Computed values

- rhombohedral SrTiO3 in R3m: DFT-PBE unit cell volume (hexagonal axes) 184.6 Å³, number of formula units Z 3
- BaSrAuGa in R3m: HSEsol cell volume V (hexagonal axes) 447.8 Å³, number of formula units Z 3